{"compound": "Au3Cu3P2S8", "space_group": "P1", "system": "in the Ag3Cu3P2S8 lattice", "method": "GGA-PBEsol", "remark": "doubtful", "direction-averaged hole mass mh (harmonic mean) [m0]": 0.766}
{"compound": "C8H6Te2", "space_group": "P21/c", "system": "under 0.5 GPa", "method": "rVV10", "direction-averaged hole mass mh (harmonic mean) [m0]": 0.936}
{"compound": "KMg4As3", "space_group": "R-3m", "method": "TASK", "direction-averaged hole mass mh (harmonic mean) [m0]": 0.476}
{"compound": "CsLuCl2Br2", "space_group": "R3m", "system": "under 0.5 GPa", "method": "rev-vdW-DF2", "remark": "doubtful", "direction-averaged hole mass mh (harmonic mean) [m0]": 2.113}
{"compound": "ordered PbS0.4Se0.2Te0.4", "space_group": "I4mm", "system": "under 1 GPa", "method": "GGA-PBEsol", "remark": "doubtful: the gap is so narrow that the bands may be inverted", "direction-averaged hole mass mh (harmonic mean) [m0]": 0.174}
{"compound": "SrMg2P2", "space_group": "I4/mmm", "method": "r²SCAN", "direction-averaged hole mass mh (harmonic mean) [m0]": 0.501}
{"compound": "ordered Zn0.75Hg0.25S0.25Se0.5Te0.25", "space_group": "Pmm2", "method": "HSE06", "remark": "doubtful", "direction-averaged hole mass mh (harmonic mean) [m0]": 0.255}
{"compound": "ordered Rb1.5Na0.5S", "space_group": "P-4m2", "method": "HLE16", "direction-averaged hole mass mh (harmonic mean) [m0]": 4.227}
{"compound": "ordered PbSe0.8Te0.2", "space_group": "I4/mmm", "method": "r²SCAN", "direction-averaged hole mass mh (harmonic mean) [m0]": 0.162}
{"compound": "Na2ScBO4", "space_group": "I-4", "method": "r²SCAN", "direction-averaged hole mass mh (harmonic mean) [m0]": 4.843}
{"compound": "CaPb2Te3", "space_group": "C2/c", "method": "GGA-PBEsol", "remark": "doubtful", "direction-averaged hole mass mh (harmonic mean) [m0]": 0.196}
{"compound": "C11H15CuCl2N2O2", "space_group": "P1", "system": "under 2 GPa", "method": "rVV10", "remark": "doubtful: the cell isn't fully relaxed", "direction-averaged hole mass mh (harmonic mean) [m0]": 3.405}